Computed values

According to r2SCAN, CmCuZnP2 [P3m1] has a formation energy with SOC of -0.840 eV/atom and a DOS at EF with SOC of 0.04 per eV per atom.